Y2CoPdC (space group P4/mmm), +2% biaxial (001) strain at constant perpendicular cell length by BEEF-vdW → density of states within about 0.2 eV of the Fermi energy 0.508 states/eV per atom, strain energy per atom 11.01 meV per atom, average in-plane normal stress (+ tensile, − compressive) 4.740 GPa
lanthanum orthoantimonate(11-2) slab (space group P21/c), terminated by a half layer of O, with O, 2 O, a half layer of O and Sb2O beneath by r²SCAN → calculated surface band gap 3.37 eV
Cd2GeSe4 (space group Fmm2) by GGA-PBEsol → photon energy at which the absorption coefficient reaches 10 μm⁻¹ 2.223 eV, optical reflectivity at a wavelength of 589 nm 29.57 %, optical constant n at 589 nm 3.351, k at 589 nm 0.316, optical constant n at 193 nm 1.939, k at 193 nm 2.023
V2SiO5 (space group Fddd) by r2SCAN+U → shear modulus μ 73.0 GPa, E 195 GPa, Poisson's ratio σ 0.34, mass per unit volume 3.88 g/cc, bulk modulus (K) 195 GPa, AU 0.50
CaMgZnAl (space group F-43m), at 4.5 GPa by r²SCAN → lowest optical phonon frequency at Γ (imaginary shown as negative) 133.0 1/cm
SrGaAlS4 (space group P4/nbm) by r2SCAN shifted to the HSE06 gap → index of refraction at 589 nm for light polarized perpendicular to the c-axis 2.17, nc(589 nm) 2.29
C22H18Br2N2O8 (space group C2/m) by HSE06 → calculated band gap Eg 3.32 eV
SrBi2O6 (space group P-31m), mobile electrons by r2SCAN + spin-orbit coupling → peak relaxation-time-normalized power factor at 300 K 2.6 ×10¹⁰ W/(m K² s), peak relaxation-time-normalized power factor at 600 K 7.2 ×10¹⁰ W/(m K² s), peak relaxation-time-normalized power factor at 900 K 13 ×10¹⁰ W/(m K² s)
Cs2Ag2ZrTe4 (space group C222) by HSE06 → optical dielectric constant 5.48, refractive index n 2.34, Δn 0.142, electronic zero-frequency reflectivity R(0) 0.161, electronic contribution to the polarizability 46.6 Å³ per formula unit
BaNb2V2O11(0001) slab (space group R-3m), terminated by a half layer of Ba, with O beneath by r²SCAN → isotropic part of the surface stress tensor (positive for tension) 0.1 N/m
Li7Ag32AuF40 (space group P1) by r²SCAN → formation energy from the elements -1.48 eV atom⁻¹
alpha-titanium nitride iodide, electron trapped by its own lattice distortion by r2SCAN+rVV10 (remark: no self-trapped carrier was found) → self-trapping energy 0.00 eV
SrNi2(PO4)2 (space group P-1) by r2SCAN+U and HSE06 → static dielectric constant κ 8.2
Sr2FeRhO6 (space group R-3) by r2SCAN+U → local magnetic moment on Fe 3.91 Bohr magnetons, local magnetic moment on Rh 1.03 Bohr magnetons, local magnetic moment on O 0.24 Bohr magnetons
Bi2O(SO4)2 (space group P-1), mobile electrons by r2SCAN + spin-orbit coupling (remark: The electrons are so heavy that they may hop rather than move in bands, which the calculation assumes) → Seebeck coefficient α for a doping density of 1e+18/cm³ at 300 K -658 μV/K, Seebeck coefficient α for a doping density of 1e+19/cm³ at 300 K -460 μV/K, Seebeck coefficient α for a doping density of 1e+20/cm³ at 300 K -260 μV/K, Seebeck coefficient α for a doping density of 1e+21/cm³ at 300 K -58 μV/K
LiTlRu2O8 (space group R-3) by r²SCAN → electronic density of states N(EF) with SO coupling 0.41 per eV per atom
Mn3Ni7Ge2 (space group I4/mmm) by r²SCAN → shortest Mn–Ni distance 2.49 Å, shortest Ni–Ge distance 2.51 Å, shortest Ni–Ni bond length 2.52 Å
PtAu4Ag (space group Cmmm), neutral Ag monovacancy, relative to the pure elements, supercell of 36 atoms by SevenNet-0 (machine-learned potential) → defect formation energy 0.71 eV
Ba2Zn2GeSi (space group P4mm) by r²SCAN → interband contribution to ε2 at 0.5 eV 14, interband contribution to ε2 at 0.75 eV 10, interband contribution to ε2 at 1 eV 7.9, interband contribution to ε2 at 1.25 eV 8.4, interband contribution to ε2 at 1.5 eV 11, interband contribution to ε2 at 2 eV 24
Cs2SrMg2S4 (space group C2/m) by revTPSS (remark: doubtful: it includes the strain energy of another functional's geometry) → formation energy from the elements -1.60 eV atom⁻¹
SrInF5 (space group C2/c) by r²SCAN → me* (DOS) 0.63 m₀, effective density of states in the conduction band at 300 K 1.3e+19 cm⁻³, E_CB2 − E_CB1 2.23 eV, hole eff. mass 11 m₀, hole DOS mass mdh 13 m₀, effective valence band density of states (300 K) 1.1e+21 cm⁻³
LiAgBiAsO6 (space group R3) by SCAN (remark: doubtful: it includes the strain energy of another functional's geometry) → formation energy from the elements -1.15 eV atom⁻¹
YSc2SnN (space group P4/mmm) by r²SCAN → electronic density of states N(EF) with SO coupling 0.68 per eV per atom
Ca3Cu2Si3 (space group Cmcm) by r²SCAN → electronic DOS at the Fermi energy 0.43 per eV per atom